Calculated properties

r2SCAN+U run on Sr2TaMoO6 (space group No. 87) finished: minimum tantalum–oxygen bond distance d_min = 1.98 Å, minimum molybdenum–oxygen bond distance d_min = 2.10 Å, minimum strontium–oxygen bond distance d_min = 2.61 Å
r2SCAN meta-GGA run on Ni5GeSi (space group P4/mmm) finished: minimum nickel–silicon bond distance d_min = 2.26 Å, minimum nickel–germanium bond distance d_min = 2.49 Å, Ni–Ni nearest-neighbor distance = 2.49 Å
r2SCAN meta-GGA run on Ho2O3 (space group P-3m1) finished: minimum holmium–oxygen bond distance d_min = 2.18 Å
r2SCAN+rVV10 run on Rb3CaCe3Se8 (space group No. 166) finished: minimum cerium–selenium bond distance d_min = 2.88 Å, minimum calcium–selenium bond distance d_min = 2.97 Å, minimum rubidium–selenium bond distance d_min = 3.42 Å
r2SCAN meta-GGA run on Sr3ZnRu2O9 (space group No. 14) finished: minimum ruthenium–oxygen bond distance d_min = 1.90 Å, minimum zinc–oxygen bond distance d_min = 2.05 Å, minimum strontium–oxygen bond distance d_min = 2.53 Å
r2SCAN meta-GGA run on Sc4RuCu3 (space group No. 123) finished: minimum scandium–ruthenium bond distance d_min = 2.75 Å, minimum scandium–copper bond distance d_min = 2.80 Å
r2SCAN meta-GGA run on Y16Mg3Ir4Al (space group No. 160) finished: minimum yttrium–iridium bond distance d_min = 2.81 Å, Mg–Mg nearest-neighbor distance = 3.03 Å, minimum magnesium–aluminum bond distance d_min = 3.06 Å, minimum yttrium–aluminum bond distance d_min = 3.23 Å, minimum yttrium–magnesium bond distance d_min = 3.36 Å
r2SCAN+U run on Cu3Ni(OH)6Cl2 (space group No. 166) finished: minimum oxygen–hydrogen bond distance d_min = 0.98 Å, minimum copper–oxygen bond distance d_min = 1.98 Å, minimum nickel–oxygen bond distance d_min = 2.08 Å, minimum hydrogen–chlorine bond distance d_min = 2.09 Å
r2SCAN+U run on TlV(SO4)2 (space group No. 147) finished: minimum sulfur–oxygen bond distance d_min = 1.45 Å, minimum vanadium–oxygen bond distance d_min = 2.00 Å, minimum thallium–oxygen bond distance d_min = 2.98 Å
r2SCAN meta-GGA run on Ir5Zn (space group No. 123) finished: Ir–Ir nearest-neighbor distance = 2.68 Å, minimum iridium–zinc bond distance d_min = 2.71 Å
r2SCAN meta-GGA run on Y3Ru2Ag (space group No. 123) finished: minimum yttrium–ruthenium bond distance d_min = 2.89 Å, minimum yttrium–silver bond distance d_min = 3.17 Å
r2SCAN meta-GGA run on Mg2CrPt9 (space group No. 123) finished: minimum chromium–platinum bond distance d_min = 2.74 Å, Pt–Pt nearest-neighbor distance = 2.74 Å, minimum magnesium–platinum bond distance d_min = 2.76 Å
r2SCAN+rVV10 run on C8H11N3O6S (space group No. 2) finished: minimum hydrogen–oxygen bond distance d_min = 1.00 Å, minimum hydrogen–nitrogen bond distance d_min = 1.01 Å, minimum carbon–hydrogen bond distance d_min = 1.08 Å, minimum carbon–oxygen bond distance d_min = 1.23 Å, minimum carbon–nitrogen bond distance d_min = 1.33 Å, C–C nearest-neighbor distance = 1.38 Å
r2SCAN meta-GGA run on YAu2 (space group No. 63) finished: minimum yttrium–gold bond distance d_min = 2.90 Å, Au–Au nearest-neighbor distance = 2.94 Å
r2SCAN meta-GGA run on Sc3BC3 (space group Cmcm) finished: minimum boron–carbon bond distance d_min = 1.45 Å, minimum scandium–carbon bond distance d_min = 2.17 Å
r2SCAN+rVV10 run on La3SbS6 (space group No. 36) finished: minimum antimony–sulfur bond distance d_min = 2.48 Å, minimum lanthanum–sulfur bond distance d_min = 2.82 Å
r2SCAN meta-GGA run on LaMg2Ge (space group No. 123) finished: minimum lanthanum–germanium bond distance d_min = 3.17 Å, Mg–Mg nearest-neighbor distance = 3.17 Å
r2SCAN meta-GGA run on Ca4RhN (space group No. 15) finished: minimum calcium–nitrogen bond distance d_min = 2.40 Å, minimum calcium–rhodium bond distance d_min = 2.76 Å
r2SCAN+rVV10 run on C20H18B2N2O12 (space group No. 2) finished: minimum hydrogen–oxygen bond distance d_min = 0.98 Å, minimum hydrogen–nitrogen bond distance d_min = 1.05 Å, minimum carbon–hydrogen bond distance d_min = 1.08 Å, minimum carbon–oxygen bond distance d_min = 1.24 Å, minimum boron–oxygen bond distance d_min = 1.36 Å, C–C nearest-neighbor distance = 1.38 Å
r2SCAN meta-GGA run on Ag2CuTaS4 (space group No. 31) finished: minimum copper–sulfur bond distance d_min = 2.28 Å, minimum tantalum–sulfur bond distance d_min = 2.28 Å, minimum silver–sulfur bond distance d_min = 2.51 Å
r2SCAN meta-GGA run on Ti4NbZn3 (space group No. 47) finished: minimum titanium–zinc bond distance d_min = 2.74 Å, minimum titanium–niobium bond distance d_min = 2.82 Å
r2SCAN meta-GGA run on SrMg6Ag6 (space group No. 71) finished: Ag–Ag nearest-neighbor distance = 2.79 Å, minimum magnesium–silver bond distance d_min = 2.83 Å, Mg–Mg nearest-neighbor distance = 2.95 Å, minimum strontium–magnesium bond distance d_min = 3.35 Å
r2SCAN meta-GGA run on Ba5ScTi4O15 (space group No. 8) finished: minimum titanium–oxygen bond distance d_min = 1.82 Å, minimum scandium–oxygen bond distance d_min = 2.06 Å, minimum barium–oxygen bond distance d_min = 2.79 Å
r2SCAN meta-GGA run on Ta4Mo3Cr (space group No. 123) finished: minimum tantalum–chromium bond distance d_min = 2.73 Å, minimum tantalum–molybdenum bond distance d_min = 2.77 Å
r2SCAN+rVV10 run on RbLiGaI3 (space group No. 11) finished: minimum lithium–iodine bond distance d_min = 2.70 Å, minimum gallium–iodine bond distance d_min = 3.08 Å, minimum rubidium–iodine bond distance d_min = 3.62 Å
r2SCAN meta-GGA run on TiCoRhGe (space group No. 216) finished: minimum cobalt–germanium bond distance d_min = 2.59 Å, minimum titanium–cobalt bond distance d_min = 2.59 Å, minimum titanium–rhodium bond distance d_min = 2.59 Å
r2SCAN+rVV10 run on Tl3AtCl2 (space group No. 15) finished: minimum thallium–chlorine bond distance d_min = 3.13 Å, minimum thallium–astatine bond distance d_min = 3.35 Å
r2SCAN+U run on Rb3Pb2NiF9 (space group No. 164) finished: minimum nickel–fluorine bond distance d_min = 2.01 Å, minimum lead–fluorine bond distance d_min = 2.37 Å, minimum rubidium–fluorine bond distance d_min = 3.19 Å
r2SCAN meta-GGA run on AuAs2Te (space group No. 10) finished: As–As nearest-neighbor distance = 2.46 Å, minimum gold–arsenic bond distance d_min = 2.68 Å, minimum gold–tellurium bond distance d_min = 2.88 Å
r2SCAN meta-GGA run on Sc3NiSi3 (space group No. 62) finished: minimum nickel–silicon bond distance d_min = 2.31 Å, Si–Si nearest-neighbor distance = 2.43 Å, minimum scandium–silicon bond distance d_min = 2.68 Å
r2SCAN+rVV10 run on C8H5FeNO2 (space group No. 19) finished: minimum hydrogen–carbon bond distance d_min = 1.08 Å, minimum carbon–oxygen bond distance d_min = 1.14 Å, minimum nitrogen–carbon bond distance d_min = 1.17 Å, minimum iron–carbon bond distance d_min = 1.75 Å
r2SCAN+rVV10 run on SrAg2TeSe (space group P3m1) finished: minimum silver–selenium bond distance d_min = 2.74 Å, minimum silver–tellurium bond distance d_min = 2.83 Å, minimum strontium–selenium bond distance d_min = 3.09 Å